Calculated properties

[r²SCAN with HSE06 band edges] tetragonal zircon BiVO4 (I41/amd), interstitial V (remark: further charges may be stable): charge-state transition level (2+/+) referenced to the VBM = 3.21 eV
[r²SCAN+rVV10] K₆VP₄ (P6₃mc, No. 186): V–P nearest-neighbor distance = 2.26 Å, K–P nearest-neighbor distance = 3.22 Å
[r2SCAN meta-GGA] Ta2MoO6 (C2/m), (100) surface, ending in Mo over O: outward relaxation of surface Mo atoms relative to the slab center = -0.24 Å
[r²SCAN+U+rVV10] Cs2CoCl4 (Pnma): electron effective mass m* = 28.00 mₑ
[r2SCAN meta-GGA] LaNiZnGa₂ (Imm2, No. 44): ħω_p = 4.73 eV, root mean square (RMS) electron velocity on the Fermi surface = 5.34 ×10⁵ m/s, electrical resistivity times electron MFP = 12.4 ×10⁻¹⁶ Ω m², smallest principal plasma frequency = 4.24 eV, largest intraband plasma frequency = 5.02 eV, resistivity × MFP along the best axis = 10.9 ×10⁻¹⁶ Ω m²
[rev-vdW-DF2] MgZnSi2P4 (I-4): calculated band gap = 1.36 eV
[r²SCAN+rVV10] CeOBr2 (P63/mmc): electron effective mass in the ab plane = 40 mₑ
[DFT-LDA] NaScTe2 (P63/mmc): lowest zone-center optical phonon frequency (negative if imaginary) = 23.84 cm⁻¹